DFT results

Within r2SCAN+rVV10, PdCoO2(01-12) on top of GaAs(110) (remark: this method failed a lab check: work of separation) is found to have a work of separation of 0.94 J m-2.
Pna21 BiInO3(010) on Fm-3m HfO2(110) was studied in r2SCAN+rVV10, where its work of separation equals 2.25 J m-2, its minimum distance across the interface d_min equals 2.03 Å and its interface dipole barrier equals 0.54 eV.
Within r2SCAN+rVV10, hexagonal Si3N4(10-10) on top of MgBe2N2(0001) is found to have a work of separation of 2.67 J m-2, a minimum distance across the interface d_min of 1.73 Å and an interface dipole barrier of 1.61 eV.
Within r2SCAN+rVV10, Pt(100) on top of BiOCl(001) (remark: this method failed a lab check: work of separation) is found to have a work of separation of 0.716 J m-2.